Calculated properties

CsSrHoCl<sub>6</sub> (P312, no. 149); r²SCAN+rVV10 shifted to the HSE06 gap; RI (long-wavelength limit): 1.60; electronic dielectric constant: 2.55; real refractive index (589 nm): 1.62; birefringence Δn at long wavelengths: 0.009; birefringence value (Δn) at λ = 589 nm: 0.009; Abbe's number: 45
TlLuMnSe<sub>3</sub> (Cmcm, no. 63); r²SCAN+rVV10 shifted to the HSE06 gap; RI (long-wavelength limit): 2.68; electronic dielectric constant: 7.20; real refractive index (589 nm): 2.95; birefringence Δn at long wavelengths: 0.092; birefringence value (Δn) at λ = 589 nm: 0.158; direct absorption edge (α = 1 μm⁻¹): 2.65 eV
K<sub>3</sub>HoBi<sub>2</sub>Se<sub>6</sub> (C2/m, no. 12); r²SCAN+rVV10 shifted to the HSE06 gap; RI (long-wavelength limit): 2.72; electronic dielectric constant: 7.38; real refractive index (589 nm): 3.05; birefringence Δn at long wavelengths: 0.266; birefringence value (Δn) at λ = 589 nm: 0.418; direct absorption edge (α = 1 μm⁻¹): 2.94 eV
Pb<sub>3</sub>SnBr<sub>6</sub>Cl<sub>2</sub> (C2/m, no. 12); r²SCAN shifted to the HSE06 gap+SOC; RI (long-wavelength limit): 2.26; electronic dielectric constant: 5.11; real refractive index (589 nm): 2.47; birefringence Δn at long wavelengths: 0.111; birefringence value (Δn) at λ = 589 nm: 0.167; direct absorption edge (α = 1 μm⁻¹): 2.41 eV
(PCl<sub>4</sub>)(Cl<sub>3</sub>) (P-42<sub>1</sub>m, no. 113); r²SCAN+rVV10 shifted to the HSE06 gap; RI (long-wavelength limit): 1.87; electronic dielectric constant: 3.49; real refractive index (589 nm): 1.94; birefringence Δn at long wavelengths: 0.140; birefringence value (Δn) at λ = 589 nm: 0.167; Abbe's number: 16
PbVO<sub>3</sub>Cl (Pnma, no. 62); r²SCAN+rVV10 shifted to the HSE06 gap; RI (long-wavelength limit): 2.29; electronic dielectric constant: 5.26; real refractive index (589 nm): 2.39; birefringence Δn at long wavelengths: 0.106; birefringence value (Δn) at λ = 589 nm: 0.120; Abbe's number: 16
AcSnF7 (P21); r²SCAN shifted to the HSE06 gap; RI (long-wavelength limit): 1.44; electronic dielectric constant: 2.07; real refractive index (589 nm): 1.45; birefringence Δn at long wavelengths: 0.008; birefringence value (Δn) at λ = 589 nm: 0.008; Abbe's number: 90
C<sub>11</sub>H<sub>7</sub>Br<sub>2</sub>N<sub>5</sub>O<sub>6</sub> (P-1, no. 2); r²SCAN+rVV10 shifted to the HSE06 gap; RI (long-wavelength limit): 1.86; electronic dielectric constant: 3.48; real refractive index (589 nm): 1.96; birefringence Δn at long wavelengths: 0.560; birefringence value (Δn) at λ = 589 nm: 0.665; direct absorption edge (α = 1 μm⁻¹): 2.39 eV
CeMnBr<sub>6</sub> (P-31m, no. 162); r²SCAN+U+rVV10 shifted to the HSE06 gap; RI (long-wavelength limit): 2.05; electronic dielectric constant: 4.19; real refractive index (589 nm): 2.47; birefringence Δn at long wavelengths: 0.192; birefringence value (Δn) at λ = 589 nm: 0.700; direct absorption edge (α = 1 μm⁻¹): 2.12 eV
Rb<sub>8</sub>CmO<sub>6</sub> (P-1, no. 2); r²SCAN+rVV10 shifted to the HSE06 gap; RI (long-wavelength limit): 1.91; electronic dielectric constant: 3.65; real refractive index (589 nm): 1.97; birefringence Δn at long wavelengths: 0.150; birefringence value (Δn) at λ = 589 nm: 0.184; direct absorption edge (α = 1 μm⁻¹): 1.77 eV
HgZnCl<sub>2</sub> (I4/mcm, no. 140); r²SCAN+rVV10 shifted to the HSE06 gap; RI (long-wavelength limit): 2.44; electronic dielectric constant: 5.95; birefringence Δn at long wavelengths: 1.496; birefringence value (Δn) at λ = 589 nm: 0.398; direct absorption edge (α = 1 μm⁻¹): 1.37 eV; calculated energy difference ΔE (absorption onset minus band gap): 0.49 eV
Al<sub>4</sub>SnTe<sub>7</sub> (Pmn2<sub>1</sub>, no. 31); r²SCAN+rVV10 shifted to the HSE06 gap; RI (long-wavelength limit): 2.76; electronic dielectric constant: 7.60; real refractive index (589 nm): 3.12; birefringence Δn at long wavelengths: 0.068; birefringence value (Δn) at λ = 589 nm: 0.162; direct absorption edge (α = 1 μm⁻¹): 2.37 eV